Calculated properties

Crystal  Space group  Theory  Unit cell volume [Å³]  Number of atoms in the cell
titanium chromium phosphide TiCrP  No. 189  r2SCAN  113.9  9
Ba4SbBiO  I4mm  MACE-MPA-0 (machine-learned potential)  538.3  14